non-crystalline 74.1HfO2–20.1SiO2–5.8Al2O3 (mol%) | r²SCAN (remark: a learned potential made the glass) | dielectric constant κ (static) 13.138
non-crystalline 64SiO2–36GeO2 (mol%) | r²SCAN (remark: a learned potential made the glass) | dielectric constant κ (static) 4.392
non-crystalline Ge40Sb14Te46 | r²SCAN (remark: a learned potential made the glass) | dielectric constant κ (static) 33.976
non-crystalline 38.4Al2O3–40SiO2–12Na2O–9.6Y2O3 (mol%) | r²SCAN (remark: a learned potential made the glass) | dielectric constant κ (static) 7.277
non-crystalline 59TiO2–41HfO2 (mol%) | r²SCAN (remark: a learned potential made the glass) | dielectric constant κ (static) 23.851
non-crystalline 29.7Sc2O3–26.6Ta2O5–43.8ZrO2 (mol%) | r²SCAN (remark: a learned potential made the glass) | dielectric constant κ (static) 21.314
non-crystalline Ge24Se60S16 | r²SCAN (remark: a learned potential made the glass) | dielectric constant κ (static) 7.172
non-crystalline 77.6SiO2–9.3Al2O3–13.1SrO (mol%) | r²SCAN (remark: a learned potential made the glass) | dielectric constant κ (static) 5.62
non-crystalline 61.9Nb2O5–17.1La2O3–11.4Bi2O3–9.5SiO2 (mol%) | r²SCAN (remark: a learned potential made the glass) | dielectric constant κ (static) 22.474
non-crystalline 76.1ZrO2–8.7La2O3–15.2SiO2 (mol%) | r²SCAN (remark: a learned potential made the glass) | dielectric constant κ (static) 20.831
non-crystalline 38.9Ta2O5–61.1SiO2 (mol%) | r²SCAN (remark: a learned potential made the glass) | dielectric constant κ (static) 9.139
non-crystalline Si0.78Y0.22O1.087N0.535 | r²SCAN (remark: a learned potential made the glass) | dielectric constant κ (static) 9.204
non-crystalline Si0.64Mg0.36O1.193N0.298 | r²SCAN (remark: a learned potential made the glass) | dielectric constant κ (static) 6.99
non-crystalline 43.4SnO2–42.3ZnO–14.3Ga2O3 (mol%) | r²SCAN (remark: a learned potential made the glass) | dielectric constant κ (static) 15.633
non-crystalline 58.7Ta2O5–31.7HfO2–9.5TiO2 (mol%) | r²SCAN (remark: a learned potential made the glass) | dielectric constant κ (static) 17.582
non-crystalline Si0.61Al0.39O0.654N0.767 | r²SCAN (remark: a learned potential made the glass) | dielectric constant κ (static) 8.092
non-crystalline Si0.57Ba0.27B0.16O0.582N0.712 | r²SCAN (remark: a learned potential made the glass) | dielectric constant κ (static) 9.334
non-crystalline 68.6SiO2–14.2Al2O3–13SrO–4.1B2O3 (mol%) | r²SCAN (remark: a learned potential made the glass) | dielectric constant κ (static) 5.988
non-crystalline Ge7S85Te8 | r²SCAN (remark: a learned potential made the glass) | dielectric constant κ (static) 5.626
non-crystalline Hf0.37Zr0.33Sr0.3O0.832N0.578 | r²SCAN (remark: a learned potential made the glass) | dielectric constant κ (static) 19.945
non-crystalline As19Si18Sb5Se58 | r²SCAN (remark: a learned potential made the glass) | dielectric constant κ (static) 8.163
amorphous As30Se39Te31 | r²SCAN (remark: a learned potential made the glass) | dielectric constant κ (static) 19.459
non-crystalline 74.1SiO2–9.4Al2O3–8.2B2O3–8.2ZrO2 (mol%) | r²SCAN (remark: a learned potential made the glass) | dielectric constant κ (static) 4.533
non-crystalline 50.4In2O3–28.6HfO2–21.1ZnO (mol%) | r²SCAN (remark: a learned potential made the glass) | dielectric constant κ (static) 18.186